Computed values

scandium manganese silicide (Sc₃Mn₂Si₃) (Cmcm, no. 63) was studied in r²SCAN, where its bulk modulus B_0 equals 99 GPa.